LaTe2 (lanthanum ditelluride) (P4/nmm) | HSE06, intrinsic part, bands filled at 300 K | HSE06 SHC: -24 ħ/e S/cm | HSE06 spin Hall conductivity with spin polarization parallel to the spin current: 52 ħ/e S/cm